Computed values

hexagonal Mn2V3Ge3O [P6_3/mcm] by r2SCAN → unit-cell volume (Z = 2) 230.8 Å³
cubic Bi2Au [Fm-3m] by PBE → conventional cell volume (Z = 4) 355.0 Å³